According to r2SCAN+rVV10, BaRuI₆ (P1̄) has a magnetic moment of 0.00 μB/formula unit.
According to r2SCAN meta-GGA, Cr3AgS8 (C2/m) (remark: another spin order may be lower) has a magnetic moment of 3.18 μB/formula unit.